crystal  symmetry  system  method  remark  result
cubic perovskite CsCdF3  Pm-3m  holes  HSE06 + SOC  -  peak τ-scaled power factor σS²/τ at 300 K 34 ×10¹⁰ W/(m K² s); peak τ-scaled power factor σS²/τ at 600 K 62 ×10¹⁰ W/(m K² s); peak τ-scaled power factor σS²/τ at 900 K 86 ×10¹⁰ W/(m K² s)
BeGeN2  Pna21  CB electrons  r²SCAN + SOC  -  largest ratio of power factor to scattering time at 900 K with a thermopower of at least 100 μV/K in magnitude 12 ×10¹⁰ W/(m K² s)
BiInTe2  R3m  electrons  HSE06 + SOC  -  largest ratio of power factor to scattering time at 600 K with a thermopower of at least 100 μV/K in magnitude 55 ×10¹⁰ W/(m K² s)
MgHgSe2  Cm  electrons  r²SCAN + SOC  -  peak τ-scaled power factor σS²/τ at 300 K 1.4 ×10¹⁰ W/(m K² s); peak τ-scaled power factor σS²/τ at 600 K 3.9 ×10¹⁰ W/(m K² s); peak τ-scaled power factor σS²/τ at 900 K 7.0 ×10¹⁰ W/(m K² s)
SrSnSiS4  P21/m  valence-band holes  HSE06 + SOC  -  peak τ-scaled power factor σS²/τ at 300 K 8.5 ×10¹⁰ W/(m K² s); peak τ-scaled power factor σS²/τ at 600 K 21 ×10¹⁰ W/(m K² s); peak τ-scaled power factor σS²/τ at 900 K 28 ×10¹⁰ W/(m K² s)
CuAlSnS4  Imma  CB electrons  r²SCAN + SOC  The undoped crystal's own electrons and holes change the coefficient by 10 μV/K or more up to 10¹⁹ per cm³ at 900 K, and the second set's often at heavier doping and lower temperature too. Those values hang on the gap, and on giving electrons and holes the same relaxation time. r2SCAN usually makes a gap too narrow. HSE06 gives these bands a gap of 1.46 eV  peak τ-scaled power factor σS²/τ at 300 K 7.5 ×10¹⁰ W/(m K² s); peak τ-scaled power factor σS²/τ at 600 K 20 ×10¹⁰ W/(m K² s); peak τ-scaled power factor σS²/τ at 900 K 34 ×10¹⁰ W/(m K² s)
tetragonal SiS2  I-42d  electrons  r²SCAN + SOC  -  largest ratio of power factor to scattering time at 300 K with a thermopower of at least 100 μV/K in magnitude 9.4 ×10¹⁰ W/(m K² s)
Mg2Si5N8  Cc  valence-band holes  r²SCAN + SOC  -  peak τ-scaled power factor σS²/τ at 300 K 13 ×10¹⁰ W/(m K² s); peak τ-scaled power factor σS²/τ at 600 K 20 ×10¹⁰ W/(m K² s); peak τ-scaled power factor σS²/τ at 900 K 21 ×10¹⁰ W/(m K² s)